| Compound | Symmetry | Theory | Result |
|---|---|---|---|
| ZrRuSn | P-62m | DFT (r2SCAN) | C11 244 GPa; C12 176 GPa; C13 103 GPa; C33 233 GPa; C44 85.4 GPa |
| VYGe₃ | P6₃/mmc | DFT (r2SCAN) | C11 180 GPa; C12 86.3 GPa; C13 50.4 GPa; C33 152 GPa; C44 64.4 GPa |
| SnAgTlF₆ | P312 | DFT (r2SCAN) | C11 47.2 GPa; C12 41.7 GPa; C13 19.1 GPa; C33 18.7 GPa; C44 10.4 GPa; C15 -3.3 GPa |
| MnSr₃Sb₂O₉ | P3̄m1 | r2SCAN+U | C11 249 GPa; C12 95.6 GPa; C13 91.8 GPa; C33 264 GPa; C44 69.4 GPa; C14 1.8 GPa |
| SnP2S6 | R3 | r2SCAN+rVV10 and r2SCAN | C11 86.6 GPa; C12 20.3 GPa; C13 2.3 GPa; C33 31.7 GPa; C44 7.3 GPa; C14 -0.4 GPa |
| C₁₆H₆O₈Pb₂ | C2/m | r2SCAN+rVV10 | C11 47.1 GPa; C12 15.8 GPa; C13 19.7 GPa; C22 55.8 GPa; C23 13.2 GPa; C33 130 GPa |
| Sc2AlB2 | Cmmm | DFT (r2SCAN) | C11 329 GPa; C12 59.1 GPa; C13 61.2 GPa; C22 192 GPa; C23 90.5 GPa; C33 227 GPa |
| SrCr₂P₄O₁₄ | P1̄ | r2SCAN+U | C11 167 GPa; C12 54.4 GPa; C13 53.6 GPa; C22 197 GPa; C23 55.6 GPa; C33 128 GPa |
| Ir₅Rh₂Cr | I4/mmm | DFT (r2SCAN) | C11 525 GPa; C12 226 GPa; C13 210 GPa; C33 520 GPa; C44 241 GPa; C66 248 GPa |
| NiPS₄ | P1̄ | r2SCAN+rVV10 | C45 -11.8 GPa; C46 -12.0 GPa; C56 4.3 GPa |
| C₁₃H₂₃N₃O₃ | P1 | r2SCAN+rVV10 | C44 8.3 GPa; C55 4.0 GPa; C66 5.9 GPa; C14 -2.7 GPa; C15 -1.3 GPa; C16 0.5 GPa |
| caesium iodate | R3m | DFT (r2SCAN) | C11 46.2 GPa; C12 15.0 GPa; C13 12.2 GPa; C33 37.1 GPa; C44 14.0 GPa; C14 -3.7 GPa |